Simulation summary

formula & symmetry & case & method & MLIP harmonic CV(298 K) [J/(mol K)] \\
\hline
Co2 Cu1 Ge1 Ta2 & Cmcm & element: Ge & a learned potential, harmonic, at constant volume, without any electrons' part, on a structure that the potential relaxed and DFT didn't & 139.8 \\
HfZnSi2 & P4/nmm & - & a learned potential, harmonic, at constant volume, without any electrons' part, on a structure that the potential relaxed and DFT didn't & 90.4 \\
Bi1 O5 Sc1 Sn1 & P2₁/c & - & PET-MAD, harmonic, at constant volume, on a structure that the potential relaxed and DFT didn't & 157.6 \\
CoSbO2(PO4) & P-1 & - & PET-OMat, harmonic, at constant volume, on a structure that the potential relaxed and DFT didn't & 158.4 \\
Cu2 Ru1 S3 & Pca2₁ & - & PET-MAD, harmonic, at constant volume, on a structure that the potential relaxed and DFT didn't & 133.8 \\
Al1 In1 O4 Sr1 & Pnma & - & PET-MAD, harmonic, at constant volume, on a structure that the potential relaxed and DFT didn't & 132.3 \\
O6 Sb1 Ti1 Y1 & P312 & - & a learned potential, harmonic, at constant volume, without any electrons' part, on a structure that the potential relaxed and DFT didn't & 163.8 \\
Cu3 O6 Y1 & C2/c & - & PET-MAD, harmonic, at constant volume, on a structure that the potential relaxed and DFT didn't & 190 \\
Cr1 Nb1 O4 & P4̄2₁m & - & a learned potential, harmonic, at constant volume, on a structure that the potential relaxed and DFT didn't & 108.6 \\
Bi1 K2 O6 Pa1 & Fm3̄m & - & PET-MAD, harmonic, at constant volume, on a structure that the potential relaxed and DFT didn't & 211 \\
Ba6 Hf5 O18 Ti1 & P4/mmm & - & a learned potential, harmonic, at constant volume, without any electrons' part, on a structure that the potential relaxed and DFT didn't & 618 \\
Ni1 O6 Sn1 Zr1 & P321 & - & PET-MAD, harmonic, at constant volume, on a structure that the potential relaxed and DFT didn't & 164.7 \\
CuNiMnO4 & P4322 & - & a learned potential, harmonic, at constant volume, without any electrons' part, on a structure that the potential relaxed and DFT didn't & 132.3 \\
Ir1 Lu1 O4 & Pnnm & - & PET-OMat, harmonic, at constant volume, on a structure that the potential relaxed and DFT didn't & 116.4 \\
Al1 O4 V1 & P3₁21 & element: V & a learned potential, harmonic, at constant volume, on a structure that the potential relaxed and DFT didn't & 100.8 \\
Ca1 Ir5 Si3 & Pnma & - & PET-MAD, harmonic, at constant volume, on a structure that the potential relaxed and DFT didn't & 201.6 \\